Computed values

Ni₄SrSi₄ (space group #137)
functional: DFT-r2SCAN
unit cell volume (18 atoms): 253.4 Å³

InCdSrLiSe₄ (space group #82)
functional: DFT-r2SCAN
unit cell volume (16 atoms): 431.8 Å³
volume per atom: 26.99 Å³

NbTaLu₆O₁₄ (space group #12)
functional: MACE-MPA-0 (machine-learned potential)
unit cell volume (44 atoms): 558.5 Å³

KGaSnO4 (space group Pna21)
functional: DFT-r2SCAN
cell volume (Z = 4): 468.2 Å³

Cu₃HfSe₂S₂ (space group #35)
functional: r2SCAN+SOC
volume of the unit cell: 353.2 Å³
number of atoms in the cell: 16
volume per atom: 22.07 Å³

Al₃GaAs₂Sb₂ (space group #156)
functional: DFT-PBEsol
conventional cell volume: 207.1 Å³
number of atoms in the cell: 8

Nb₂Cr₂CaO₉ (space group #41)
functional: PBE+U
unit-cell volume: 736.4 Å³
number of formula units Z: 4
volume per atom: 13.15 Å³

NiAsTe (space group #198)
functional: DFT-r2SCAN
unit cell volume (12 atoms): 225.4 Å³
volume per atom: 18.78 Å³

AlFe₃Y₂ (space group #166)
functional: DFT-r2SCAN
volume of the conventional unit cell (hexagonal axes, 18 atoms): 315.2 Å³

Ga₃Te₄ (space group #12)
functional: DFT-PBEsol
unit cell volume: 385.8 Å³
number of formula units Z: 2

Bi₂InAg₂ (space group #11)
functional: DFT-PBEsol
unit cell volume (10 atoms): 250.4 Å³
volume per atom: 25.04 Å³

SeOF (space group P1)
functional: r2SCAN+rVV10
volume of the unit cell (6 atoms): 94.86 Å³
volume per atom: 15.81 Å³

HfGe (space group Pnma)
functional: DFT-r2SCAN
unit-cell volume (8 atoms): 145.2 Å³
volume per atom: 18.15 Å³

Bi3SbSeTe5 (space group Cm)
functional: PBE+D3(BJ)
unit cell volume: 644.8 Å³
number of formula units Z: 2

Si₃O₆At (space group #12)
functional: r2SCAN+rVV10
volume of the unit cell: 1560 Å³
number of formula units Z: 8

Sn₂NaSb₂ (space group #12)
functional: r2SCAN+rVV10
unit cell volume (10 atoms): 302.9 Å³
volume per atom: 30.29 Å³

HgRb₂TeO₄ (space group #82)
functional: r2SCAN+rVV10
unit cell volume (Z = 2): 392.2 Å³

C₄H₄Cl₂HgN₂O (space group #14)
functional: HSE06+D3
unit cell volume: 770.8 Å³
number of formula units Z: 4

body-centered cubic Ag
functional: rSCAN
unit cell volume (2 atoms): 34.82 Å³
volume per atom: 17.41 Å³

Fe₄BP (space group #124)
functional: DFT-r2SCAN
volume of the conventional unit cell (Z = 2): 124.6 Å³

AlNi₂ (space group #227)
functional: optB88-vdW
volume of the conventional unit cell (Z = 8): 292.2 Å³

Mg(OH)₂·H₂O (space group #1)
functional: r2SCAN+rVV10
cell volume: 128.8 Å³
number of formula units Z: 2
volume per atom: 8.050 Å³

RuScNOF₆ (space group #44)
functional: optB86b-vdW
volume of the unit cell (40 atoms): 626.4 Å³

Co₂SrO₃ (space group #65)
functional: DFT-r2SCAN
conventional cell volume: 156.3 Å³
number of formula units Z: 2

AlTi2Se4 (space group Pm)
functional: r2SCAN+rVV10
volume of the conventional unit cell (Z = 4): 601.7 Å³
volume per atom: 21.49 Å³

ordered HgSe₀.₅Te₀.₅ (space group #156)
functional: Stillinger-Weber (force field)
cell volume (4 atoms): 123.3 Å³

Ni₆Ir (space group #166)
functional: SevenNet-l3i5 (machine-learned potential)
volume of the unit cell (hexagonal axes): 243.5 Å³
number of atoms in the cell: 21

Ce₃CaSe₄ (space group #65)
functional: SevenNet-0 (machine-learned potential)
unit-cell volume (Z = 2): 425.9 Å³
volume per atom: 26.62 Å³

ZnCd₂Mg₂Te₅ (space group #44)
functional: DFT-PBEsol
unit-cell volume: 650.7 Å³
number of formula units Z: 2

Al₈Ga₃InAs₁₂ (space group #8)
functional: DFT-r2SCAN
cell volume (48 atoms): 1116 Å³

TiMo3S6Te2 (space group P3m1)
functional: DFT (LDA)
unit-cell volume: 226.9 Å³
number of formula units Z: 1

Sn2F3I (space group Cmcm)
functional: DFT-PBEsol
unit cell volume (24 atoms): 521.7 Å³